{"compound": "hexagonal Y2InS", "space_group": "P6_3/mmc", "system": "(10-10) face", "method": "DFT-r2SCAN", "remark": "on (10−10), with the saddle 0.09 eV below the gas", "Ea(NH3(g) dissociative adsorption, r2SCAN) [eV]": 0.00}